Computed values

| Crystal | Space group | System | Functional | Result |
|---|---|---|---|---|
| NbWMo | I4mm | - | r2SCAN | colour CIELAB (L*) 80; colour CIELAB (a*) 3; colour CIELAB (b*) -1; colour CIELAB (C*) 3 |
| Zn₅Cu | P4/mmm | at the lattice parameters of Ag₅Cu | PBEsol | density of states within about 0.2 eV of the Fermi level 0.358 states/eV per atom; elastic constant C11 11.42 GPa; elastic constant C12 64.90 GPa; elastic constant C13 34.21 GPa; elastic constant C33 34.76 GPa; elastic constant C44 -58.25 GPa |
| ZnInGaTeSe3 | P1 | (001) surface, ending in half a plane of Ga over 2 Se, from the bulk band edges | r2SCAN+rVV10 | surface electron affinity 4.7 eV |
| CH₆ClN₂NaO₂ | Pmn2₁ | - | r2SCAN+rVV10 | field gradient Vzz (C) 2.94 ×10²¹ V/m²; field gradient's asymmetry (C) 0.06; field gradient Vzz (Cl) 0.66 ×10²¹ V/m²; field gradient's asymmetry (Cl) 0.81; quadrupole coupling size (Cl) 1.30 MHz; highest NQR line (Cl) 0.717 MHz |
| Ba₄ScIr₃O₁₂ | R-3m | - | r2SCAN | shear modulus 37.7 GPa; Young's modulus 103 GPa; Poisson ratio 0.37; density 8.09 g/cm³; hydrostatic bulk modulus 127 GPa |
| PbSn₂GeTe₄ | Pm | - | r2SCAN+rVV10 | density 6.74 g/cm³; energy above competing phases 45 meV/atom; cohesive energy 3.25 eV/atom |
| Li3PuTi2Se6 | C2/m | - | r2SCAN | field gradient Vzz (Ti) 5.09 ×10²¹ V/m²; field gradient's asymmetry (Ti) 0.04; quadrupole coupling size (Ti) 30.4 MHz; highest NQR line (Ti) 6.52 MHz |
| LiAc2USe6 | R3 | - | r2SCAN+rVV10 shifted to the HSE06 gap | calculated onset above band gap 0.29 eV; onset of direct absorption at 10 per μm 2.83 eV; direct absorption at 589 nm 0.00 per μm; efficiency of an ideal solar cell 0.5 μm thick by direct absorption 9.5 % |